First-principles data

crystal	symmetry	functional	remark	result
Zr3(CN2)N3	R3m	r2SCAN meta-GGA	the magnetic order is undecided	maximum on-site magnetic moment 0.34 μB; μ_0M_s 0.10 T; magnitude of the spin polarization at the Fermi level 85 %; energy by which FM order is favored over the best competing order -2 meV per magnetic atom
MnFeIn₂O₆	Pmmn	r²SCAN+U	-	maximum on-site magnetic moment 3.83 μB; μ_0M_s 0.00 T; energy by which FM order is favored over the best competing order -145 meV per magnetic atom
NiMn5N5	P4/nmm	r2SCAN meta-GGA	the magnetic order is undecided	maximum on-site magnetic moment 3.29 μB
Co₂MnO₃	Imm2	r²SCAN+U	-	maximum on-site magnetic moment 3.93 μB; μ_0M_s 0.16 T; energy by which FM order is favored over the best competing order -141 meV per magnetic atom
TaCo₃Ga₂	P3̄m1	r2SCAN meta-GGA	-	maximum on-site magnetic moment 0.91 μB; μ_0M_s 0.32 T; magnitude of the spin polarization at the Fermi level 45 %; energy by which FM order is favored over the best competing order 48 meV per magnetic atom
Fe₂GaVO₆	P1	r²SCAN+U	the magnetic order is undecided	maximum on-site magnetic moment 3.94 μB; μ_0M_s 0.00 T; energy by which FM order is favored over the best competing order -137 meV per magnetic atom
CaMnSiO₅	C2/c	B3LYP	-	maximum on-site magnetic moment 2.43 μB; μ_0M_s 0.00 T; energy by which FM order is favored over the best competing order -35 meV per magnetic atom
Ca₂RuSbO₇	Imma	HSE06 hybrid DFT	-	maximum on-site magnetic moment 1.64 μB; μ_0M_s 0.00 T; energy by which FM order is favored over the best competing order -18 meV per magnetic atom
LaF	P-3m1	r2SCAN meta-GGA	-	maximum on-site magnetic moment 0.40 μB; μ_0M_s 0.00 T; magnitude of the spin polarization at the Fermi level 1 %; energy by which FM order is favored over the best competing order -67 meV per magnetic atom
GeRu2O6	P-421m	r2SCAN meta-GGA	-	maximum on-site magnetic moment 0.94 μB; μ_0M_s 0.00 T; magnitude of the spin polarization at the Fermi level 0.00 %
Co₈Pd	I4/mmm	r2SCAN meta-GGA	-	maximum on-site magnetic moment 2.00 μB; μ_0M_s 1.75 T; magnitude of the spin polarization at the Fermi level 58 %; energy by which FM order is favored over the best competing order 250 meV per magnetic atom
TaSe	P3̄m1	r²SCAN+rVV10	the magnetic order is undecided	maximum on-site magnetic moment 0.05 μB; μ_0M_s 0.02 T; magnitude of the spin polarization at the Fermi level 40 %; energy by which FM order is favored over the best competing order 1 meV per magnetic atom